[B3LYP] MgCa5Se6 (P-62m, #189): theoretical smallest direct gap = 3.611 eV